| Formula | Space group | Functional | Result |
|---|---|---|---|
| W2CrIr9 | P4/mmm | DFT (r2SCAN) | elastic constant (C11) 582 GPa; elastic constant (C12) 222 GPa; elastic constant (C13) 224 GPa; elastic constant (C33) 574 GPa; elastic constant (C44) 259 GPa; elastic constant (C66) 279 GPa |
| Ga4SnSb2Te | I-42m | r2SCAN+rVV10 and r2SCAN | elastic constant (C11) 79.2 GPa; elastic constant (C12) 38.2 GPa; elastic constant (C13) 36.5 GPa; elastic constant (C33) 79.6 GPa; elastic constant (C44) 38.5 GPa; elastic constant (C66) 40.0 GPa |
| Ca2Ir2Zn | Immm | DFT (r2SCAN) | elastic constant (C11) 174 GPa; elastic constant (C12) 103 GPa; elastic constant (C13) 39.3 GPa; elastic constant (C22) 203 GPa; elastic constant (C23) 63.0 GPa; elastic constant (C33) 125 GPa |
| Mg5In | Amm2 | DFT (r2SCAN) | elastic constant (C44) 16.3 GPa; elastic constant (C55) 16.4 GPa; elastic constant (C66) 17.2 GPa |
| Ag3PtF7 | Cm | DFT (r2SCAN) | elastic constant (C11) 55.7 GPa; elastic constant (C12) 42.3 GPa; elastic constant (C13) 41.3 GPa; elastic constant (C22) 60.8 GPa; elastic constant (C23) 44.9 GPa; elastic constant (C33) 64.5 GPa |
| Ta5Ni | C2/m | DFT (r2SCAN) | elastic constant (C46) 3.0 GPa |
| Sr3Cu2O4Cl2 | I4/mmm | DFT (r2SCAN) | elastic constant (C11) 186 GPa; elastic constant (C12) 86.8 GPa; elastic constant (C13) 33.9 GPa; elastic constant (C33) 67.2 GPa; elastic constant (C44) 37.2 GPa; elastic constant (C66) 84.8 GPa |
| lithium antimonide | Fm-3m | DFT (r2SCAN) | elastic constant (C11) 48.6 GPa; elastic constant (C12) 26.1 GPa; elastic constant (C44) 50.5 GPa |
| Yb2MgSi2 | P4/mbm | DFT (r2SCAN) | elastic constant (C11) 112 GPa; elastic constant (C12) 30.0 GPa; elastic constant (C13) 43.3 GPa; elastic constant (C33) 103 GPa; elastic constant (C44) 67.4 GPa; elastic constant (C66) 68.5 GPa |
| La2SiP | Cmcm | r2SCAN+rVV10 | elastic constant (C11) 135 GPa; elastic constant (C12) 50.8 GPa; elastic constant (C13) 57.7 GPa; elastic constant (C22) 118 GPa; elastic constant (C23) 29.8 GPa; elastic constant (C33) 132 GPa |
| Ti5Co6In | Cmmm | DFT (r2SCAN) | elastic constant (C11) 294 GPa; elastic constant (C12) 89.6 GPa; elastic constant (C13) 101 GPa; elastic constant (C22) 288 GPa; elastic constant (C23) 103 GPa; elastic constant (C33) 276 GPa |
| Na2Cu4S3 | C2/m | DFT (r2SCAN) | elastic constant (C44) 21.5 GPa; elastic constant (C55) 25.5 GPa; elastic constant (C66) 16.8 GPa; elastic constant (C15) -6.6 GPa; elastic constant (C25) 2.2 GPa; elastic constant (C35) 0.4 GPa |
| Mg2Pd5P2 | P4/mmm | DFT (r2SCAN) | elastic constant (C11) 199 GPa; elastic constant (C12) 85.1 GPa; elastic constant (C13) 124 GPa; elastic constant (C33) 205 GPa; elastic constant (C44) 56.6 GPa; elastic constant (C66) 43.7 GPa |
| CuTeF6 | P-1 | DFT (r2SCAN) | elastic constant (C44) 24.7 GPa; elastic constant (C55) 29.6 GPa; elastic constant (C66) 18.8 GPa; elastic constant (C14) 12.7 GPa; elastic constant (C15) 4.3 GPa; elastic constant (C16) 3.4 GPa |
| TiNi3Ga2 | P-3m1 | DFT (r2SCAN) | elastic constant (C11) 285 GPa; elastic constant (C12) 140 GPa; elastic constant (C13) 115 GPa; elastic constant (C33) 310 GPa; elastic constant (C44) 49.9 GPa; elastic constant (C14) 34.4 GPa |
| AgBiNiF6 | P-31c | r2SCAN+U | elastic constant (C11) 101 GPa; elastic constant (C12) 77.3 GPa; elastic constant (C13) 38.5 GPa; elastic constant (C33) 34.3 GPa; elastic constant (C44) 12.6 GPa; elastic constant (C15) 2.6 GPa |
| Hf2ZrZnN | Cmcm | DFT (r2SCAN) | elastic constant (C44) 88.6 GPa; elastic constant (C55) 104 GPa; elastic constant (C66) 120 GPa |
| Zn2GeSiP4 | I-4 | DFT (r2SCAN) | elastic constant (C16) 0.6 GPa |
| Co5Ni2 | C2/m | DFT (r2SCAN) | elastic constant (C46) -3.5 GPa |
| Na6U2Mo4O21 | P-1 | DFT (r2SCAN) | elastic constant (C11) 68.3 GPa; elastic constant (C12) 26.4 GPa; elastic constant (C13) 33.0 GPa; elastic constant (C22) 61.5 GPa; elastic constant (C23) 34.8 GPa; elastic constant (C33) 84.2 GPa |
| Nb2Mn3Fe | C2 | DFT (r2SCAN) | elastic constant (C44) 81.2 GPa; elastic constant (C55) 95.9 GPa; elastic constant (C66) 89.5 GPa; elastic constant (C15) -3.7 GPa; elastic constant (C25) 13.1 GPa; elastic constant (C35) -12.7 GPa |
| Ca3Ag2Au | P4/mmm | DFT (r2SCAN) | elastic constant (C11) 63.6 GPa; elastic constant (C12) 36.3 GPa; elastic constant (C13) 34.9 GPa; elastic constant (C33) 62.3 GPa; elastic constant (C44) 19.2 GPa; elastic constant (C66) 20.0 GPa |
| lutetium titanate | P2_1 | DFT (r2SCAN) | elastic constant (C46) -0.6 GPa |
| Y3Os4Si12 | Cmce | DFT (r2SCAN) | elastic constant (C44) 105 GPa; elastic constant (C55) 100 GPa; elastic constant (C66) 95.2 GPa |